Simulation summary

hexagonal tricobalt nitride; r²SCAN; V/N: 9.7 Å³/atom
TiVZn in No. 11; r2SCAN with spin–orbit coupling; Ti orbital magnetic moment (spin quantization axis along b): -0.007 Bohr magnetons; V orbital magnetic moment (spin quantization axis along b): -0.017 Bohr magnetons
CaGa2As2 in No. 166, (10-11) facet, terminated by Ga over As; r²SCAN; specific surface energy: 0.81 J/m2
TaW7 in No. 166, Ta–W antisite pair, charge: 0; r²SCAN; total energy change on exchanging the positions of two nearby atoms: -0.03 eV
K6Br3Cl2F in C2/m; r2SCAN+rVV10 shifted to the HSE06 gap; zero-frequency electronic refractive index: 1.58; clamped-ion dielectric permittivity ε(∞): 2.48; n(589 nm): 1.59; long-wavelength birefringence: 0.004; birefringence at 589 nm: 0.004; Abbe number: 44
Cu(SO2)2(PF6)2 in No. 43; r²SCAN; 3d-projected electron count per Cu site in the occupied bands: 9.1; centroid of the occupied Cu 3d PDOS (E_VBM = 0): -1.73 eV; 3p-projected electron count per P site in the occupied bands: 0.8; centroid of the occupied P 3p PDOS (E_VBM = 0): -6.73 eV; 3p-projected electron count per S site in the occupied bands: 2.2; centroid of the occupied S 3p PDOS (E_VBM = 0): -5.16 eV
LiSeH in No. 40; r²SCAN; E_hull: 0.0 meV/atom; atomization energy per atom: 2.89 eV/atom; crystal density: 2.62 g/cc
Fm-3m KCl(100) on Fm-3m MgO(100); r2SCAN+rVV10 with HSE06 band edges; barrier height for holes going from KCl to MgO: -1.42 eV; barrier height for electrons going from MgO to KCl: -1.52 eV
CuSn2Sb3 in No. 9, substitutional Bi on the Sn site (site 2 of 2), 1 out of 12; r²SCAN; unit-cell parameter a: 7.780 Å; lattice parameter b: 13.46 Å; lattice constant c: 7.786 Å; mean dopant-site bond length (CN = 4): 3.003 Å; ΔV/V (per-atom volumes): 0.906 %
LiPbNdIrO6 in No. 4; r2SCANh (remark: 4f moments left out); maximum local magnetic moment: 1.07 Bohr magnetons; saturation magnetization: 0.00 T; lowest energy among non-FM spin configurations, referenced to FM: -79 meV per magnetic atom
RbSeH·H2O in No. 36; r2SCAN+rVV10; 4p-projected electron count per Rb site in the occupied bands: 6.0; centroid of the occupied Rb 4p PDOS (E_VBM = 0): -10.24 eV; 2p-projected electron count per O site in the occupied bands: 5.0; centroid of the occupied O 2p PDOS (E_VBM = 0): -4.66 eV; 1s-projected electron count per H site in the occupied bands: 0.5; centroid of the occupied H 1s PDOS (E_VBM = 0): -5.90 eV
Mo5Pt3 in No. 65; PET-MAD-S 1.6 (machine-learned potential); V/N: 15.2 Å³/atom
Sc4InN3 in No. 194; r2SCAN+rVV10; crystal density: 4.96 g/cc; formation energy with respect to competing phases: 0 meV/atom; atomization energy per atom: 6.07 eV/atom; electronic DOS g(EF): 0.24 per eV per atom
Y2CoInC in No. 123; r²SCAN; interband contribution to ε2 at 0.5 eV: 66; interband contribution to ε2 at 0.75 eV: 43; interband contribution to ε2 at 1 eV: 26; interband contribution to ε2 at 1.25 eV: 27; interband contribution to ε2 at 1.5 eV: 17; interband contribution to ε2 at 2 eV: 19
La2Ni4SbP3 in No. 115; r²SCAN; color coordinate L*: 74; CIELAB a*: -2; color parameter b*: 2; C*ab: 3
CoWP2 in No. 194; r²SCAN; formation enthalpy: -0.51 eV/atom